| Compound | Space group | Theory | Result |
|---|---|---|---|
| BaSrHfPbO6 | Pmmm, No. 47 | PBEsol | cell volume (10 atoms) 146.7 Å³; volume per atom 14.67 Å³ |
| Hf-Ta-Cr compound HfTaCr | Imma, No. 74 | PBEsol | cell volume (Z = 4) 200.3 Å³ |